First-principles data

According to r2SCAN shifted to the HSE06 gap, BaNb2O6 (Pbam) has an index of refraction for a-polarized light (589 nm) of 2.14, a b-axis refractive index at 589 nm of 2.18 and a refractive index for 589 nm light polarised parallel to the c-axis of 2.31.
According to r2SCAN shifted to the HSE06 gap, Bi2Cu2ZrO4Se2 (I4/mmm) has an ordinary refractive index at 589 nm of 3.89 and a refractive index for 589 nm light polarised parallel to the c-axis of 3.87.